crystal	symmetry	case	method	result
As1 Cu1 Ga2 Te2	-	film with its surfaces parallel to the (100) planes, ≈10-Å-thick layer with the outermost As substituted by Sb, indices in the ordered crystal's lattice basis	r2SCAN	VBM depth below vacuum 4.09 eV
Co2 Na7 O6	C2/c, no. 15	-	HSE06+D3	ΔHf -1.46 eV atom⁻¹
ScHfCuGa	F-43m	-	r2SCAN	ε′(633 nm) 0.19; imaginary permittivity ε″ at 633 nm 19
ScZr2InN	P4/mmm	neutral O interstitial, 30-atom cell, from the pure elements	r2SCAN	formation energy -4.13 eV
Ge2 Mg3 Ru3 Si1	P6̄2m, no. 189	-	r2SCAN	CIELAB lightness 74; CIELAB red-green coordinate a* 0.00; b* (CIELAB color) 0.00; chroma (C*ab) 0.00
TaVO5	Cc	-	r2SCAN+U	volumetric mass density 6.61 g/cm³; energy relative to the most stable decomposition products 78 meV/atom
Hg1 In2 S1 Se3	P1, no. 1	-	HSE06	calculated E_gap 1.57 eV
Ag2 Mn1 S6 Sb2	C2/m, no. 12	-	r2SCAN	magnetic moment per atom 0.41 Bohr magnetons per atom
UB₂O₆ (uranyl metaborate)	C2/c, no. 15	-	r2SCAN+rVV10	second-order elastic constant C44 6.4 GPa; second-order elastic constant C55 7.8 GPa; second-order elastic constant C66 94.1 GPa; second-order elastic constant C15 -1.3 GPa; second-order elastic constant C25 -5.4 GPa; second-order elastic constant C35 2.6 GPa
Al3 Hf3 Ni1 Si2	P6̄2m, no. 189	-	r2SCAN	volume per atom 15.9 Å³ per atom
Co1 Fe2 O9 Sr3	C2/m, no. 12	-	r2SCAN+U	net magnetization 0.75 T; spin polarization at EF 99 %
Cu1 Ga4 Pd1 Sr2	Amm2, no. 38	-	r2SCAN	free-carrier plasma energy without interband screening 4.42 eV; smallest principal Drude plasma energy ħω_p 3.72 eV; lowest plasmon excitation energy 12.27 eV; −ε′/ε″ (633 nm) 0.42; opaque-surface solar absorptance α_sol 40 %; light transmittance τv of a 10 nm layer 38 %
In2 La5 Rh3	I2₁3, no. 199	-	r2SCAN	occupation n_5s per In atom 1.2; barycentre of the filled part of the In 5s band referenced to the Fermi energy -5.80 eV; occupation n_5p per In atom 2.1; barycentre of the filled part of the In 5p band referenced to the Fermi energy -1.98 eV
C2 Sb2 Ti3 V1	P3m1, no. 156	-	Eliashberg theory (on r2SCAN's linear response, with PBEsol's spin-orbit correction)	Sommerfeld coefficient γ (r2SCAN, SOC-corrected where applicable) 10.72 mJ/(mol K²); anisotropic Migdal–Eliashberg critical temperature Tc (r²SCAN, SOC-corrected where applicable) 0.3 K; λep 0.36; isotropic Eliashberg Tc 0.2 K; clean-limit λL (r2SCAN, SOC-corrected where applicable) 55 nm; r2SCAN superconducting coherence length in the clean limit, including any spin-orbit correction 2644 nm
B6 Co12 La1	R3̄m, no. 166	-	r2SCAN	second-order elastic constant C11 365 GPa; second-order elastic constant C12 144 GPa; second-order elastic constant C13 118 GPa; second-order elastic constant C33 388 GPa; second-order elastic constant C44 128 GPa; second-order elastic constant C14 -17.5 GPa
Ga2 Mg1 Rh2	P4/mbm, no. 127	-	r2SCAN	interband contribution to ε2 at 3 eV 9.1; interband contribution to ε2 at 5 eV 9.5